Simulation summary

Task: estimate the PET-OMat-S (machine-learned potential) result for HfPd2Mn in I4/mmm.
Answer: lowest zone-centre optic mode frequency (negative when imaginary) 116.7 cm-1

Q: What does optPBE-vdW give for CsCl-type potassium hydride (+1.2% isotropic strain within the (001) plane)?
A: The lowest zone-centre optic mode frequency (negative when imaginary) is 380.3 cm-1.

Q: What does MACE-MPA-0 (machine-learned potential) give for LaScGe2 in Amm2?
A: The lowest zone-centre optic mode frequency (negative when imaginary) is 87.94 cm-1.

Task: estimate the Stillinger-Weber (force field) result for Zn5S2Se2Te in Imm2.
Answer: lowest zone-centre optic mode frequency (negative when imaginary) 62.33 cm-1

Q: What does r2SCAN meta-GGA give for Zr5Al2 in C2/m (pressurized to 6 GPa)?
A: The lowest zone-centre optic mode frequency (negative when imaginary) is 111.2 cm-1.

Task: estimate the N12 result for Ba2Ag2S2Se in C2/m.
Answer: lowest zone-centre optic mode frequency (negative when imaginary) 36.61 cm-1

Q: What does PET-OMAD-S (machine-learned potential) give for AgSc2AsSe2 in I-4m2?
A: The lowest zone-centre optic mode frequency (negative when imaginary) is 31.62 cm-1.

Task: estimate the GGA-PBEsol result for MoNbPd4 in Pmmm.
Answer: lowest zone-centre optic mode frequency (negative when imaginary) 87.23 cm-1

Q: What does r2SCAN+D3(BJ) give for Si2STe3 in Cm?
A: The lowest zone-centre optic mode frequency (negative when imaginary) is 45.80 cm-1.

Task: estimate the PET-MAD-S 1.6 (machine-learned potential) result for Ti2N2O in I4/mmm.
Answer: lowest zone-centre optic mode frequency (negative when imaginary) 197.7 cm-1, average κL at 300 K 24.33 W m-1 K-1, κL perpendicular to c at 300 K 24.69 W m-1 K-1, c-axis lattice thermal conductivity at 300 K 23.61 W m-1 K-1 and orientation-averaged phonon thermal conductivity at 300 K for isotopically pure material 24.52 W m-1 K-1

Task: estimate the PET-OMat-S+D3(BJ) (machine-learned potential) result for Zn4Sn3GeN8 in P1 (pressurized to 5 GPa).
Answer: lowest zone-centre optic mode frequency (negative when imaginary) 97.00 cm-1

Q: What does SevenNet-0 (machine-learned potential) give for PdCu2Sn4 in R-3m?
A: The lowest zone-centre optic mode frequency (negative when imaginary) is 53.15 cm-1.

Q: What does PET-OMat-S (machine-learned potential) give for MoNi5 in P-62m?
A: The lowest zone-centre optic mode frequency (negative when imaginary) is 148.7 cm-1.

Task: estimate the r2SCAN+D3(BJ) result for Bi4S4I3Cl in Cm.
Answer: lowest zone-centre optic mode frequency (negative when imaginary) 16.32 cm-1

Q: What does r2SCAN meta-GGA give for In3AlN3P in P3m1?
A: The lowest zone-centre optic mode frequency (negative when imaginary) is 58.49 cm-1.

Q: What does r2SCAN meta-GGA give for Mg2CdHgS2Se2 in Pmm2 (-1.5% isotropic strain within the (010) plane)?
A: The lowest zone-centre optic mode frequency (negative when imaginary) is 30.92 cm-1, the orientationally averaged electronic relative permittivity εr,∞ is 5.469 and the long-wavelength refractive index n∞ averaged over polarisation directions is 2.339.

Q: What does PET-MAD-S 1.6 (machine-learned potential) give for BaZnGe in P63/mmc?
A: The lowest zone-centre optic mode frequency (negative when imaginary) is 68.63 cm-1.

Task: estimate the GGA-PBEsol result for Pt4ZnGe2 in P4/mmm.
Answer: lowest zone-centre optic mode frequency (negative when imaginary) 34.18 cm-1

Q: What does WC give for In2PtAg in P4/mmm (remark: doubtful: it relaxed to a cell whose proportions differ from the given one's by over 8%)?
A: The lowest zone-centre optic mode frequency (negative when imaginary) is 69.76 cm-1.

Task: estimate the HSE06 hybrid DFT result for ScTiP2 in P4/mmm.
Answer: lowest zone-centre optic mode frequency (negative when imaginary) 153.1 cm-1

Q: What does r2SCAN meta-GGA give for ZrHfNiSi3 in Amm2?
A: The lowest zone-centre optic mode frequency (negative when imaginary) is 112.5 cm-1.

Task: estimate the Tersoff (force field) result for 15R-carborundum in R3m.
Answer: lowest zone-centre optic mode frequency (negative when imaginary) 177.7 cm-1

Q: What does PET-OMAD-S (machine-learned potential) give for V4Si3Ge in R3?
A: The lowest zone-centre optic mode frequency (negative when imaginary) is 143.4 cm-1.

Q: What does r2SCAN meta-GGA give for YInO3 in Pnma (+3% biaxial strain in the (001) plane)?
A: The lowest zone-centre optic mode frequency (negative when imaginary) is 75.23 cm-1.

Task: estimate the GGA-PBEsol result for Ga2AlAs3 in I-4m2 (+2% isotropic strain within the (001) plane).
Answer: lowest zone-centre optic mode frequency (negative when imaginary) 74.62 cm-1, average κL at 300 K 28.08 W m-1 K-1, κL perpendicular to c at 300 K 31.18 W m-1 K-1 and orientation-averaged phonon thermal conductivity at 300 K for isotopically pure material 28.48 W m-1 K-1

Q: What does HSE06+D3(BJ) give for MgVAsO2F8 in Cm?
A: The lowest zone-centre optic mode frequency (negative when imaginary) is 45.46 cm-1.

Task: estimate the BLYP+D3(BJ) result for CuF3 (copper trifluoride) in P6322 (-3% isotropic strain within the (10-10) plane).
Answer: lowest zone-centre optic mode frequency (negative when imaginary) 144.5 cm-1

Task: estimate the r2SCAN meta-GGA result for Fe3Cu3Sb2As in P-6 (remark: not the ground state).
Answer: lowest zone-centre optic mode frequency (negative when imaginary) 11.03 cm-1

Q: What does PET-OMat-S (machine-learned potential) give for SnGe5C2 in Cmm2 (at 8 GPa) (remark: doubtful: it relaxed to a cell whose proportions differ from the given one's by over 8%)?
A: The lowest zone-centre optic mode frequency (negative when imaginary) is 50.76 cm-1.

Task: estimate the GGA-PBEsol result for Zr2Ir3Cd2 in R-3m (+2.4% uniaxial deformation along [1-100]).
Answer: lowest zone-centre optic mode frequency (negative when imaginary) 67.56 cm-1

Q: What does BEEF-vdW give for ZnIn4N4S in R3m (+2% isotropic strain within the (0001) plane)?
A: The lowest zone-centre optic mode frequency (negative when imaginary) is 43.92 cm-1.

Task: estimate the r2SCAN meta-GGA result for CrAs2 (chromium diarsenide) in C2/m.
Answer: lowest zone-centre optic mode frequency (negative when imaginary) 139.2 cm-1